DFT results

Task: estimate the HSE result for RhCa2O4 [Pbam].
Answer: magnitude of the largest Rh magnetic moment within atomic spheres 0.60 μB

Q: What does r²SCAN give for NiSr4 [Pm-3m]?
A: The absorptive part of the interband relative permittivity at 3 eV is 3.9 and the absorptive part of the interband relative permittivity at 5 eV is 1.3.

Task: estimate the r²SCAN+rVV10 result for VHf2N4 [P63/mmc].
Answer: crystallographic density D_x 9.56 g/cm³, energy relative to the most stable decomposition products 77 meV/atom, atomisation energy per atom 6.99 eV per atom and total density of states (TDOS) at E_F 0.48 per eV per atom

Q: What does r²SCAN give for Al3Ca2O6F [P-1]?
A: The average Bader volume of Ca is 12.2 Å^3, the average Bader volume of Al is 3.5 Å^3, the average Bader volume of O is 16.9 Å^3 and the average Bader volume of F is 13.8 Å^3.

Q: What does GGA-PBEsol give for Pt5Co [P4/mmm]?
A: The polycrystalline transverse sound velocity is 2.078 km s⁻¹ and the Debye temperature derived from elastic moduli is 286.5 K.

Task: estimate the r²SCAN+rVV10 result for SnCuLa3Se7 [P63].
Answer: band center ε_5s − E_VBM of occupied Sn states -8.21 eV, electron occupation of the 5p subshell per tin atom 2.1, electron occupation of the 4p subshell per selenium atom 4.6 and band center ε_4p − E_VBM of occupied Se states -2.30 eV

Task: estimate the r²SCAN+rVV10 shifted to the HSE06 gap result for MoO2(HPO4)·H2O [P21/m].
Answer: direct absorption edge (α = 1 μm⁻¹) 4.85 eV, theoretical absorption onset energy minus bandgap 0.19 eV, direct absorption edge (α = 10 μm⁻¹) 4.92 eV, direct optical absorption coefficient α at λ = 589 nm 0.00 per μm and ideal solar cell efficiency for a 0.5 μm thick absorber with direct absorption only 0.0 %

Task: estimate the r²SCAN+rVV10 with HSE06 band edges result for As vacancy in Al4SbAs3 [P-43m] (in the growth that favours it most).
Answer: energy of defect formation with the Fermi level at the gap centre 2.58 eV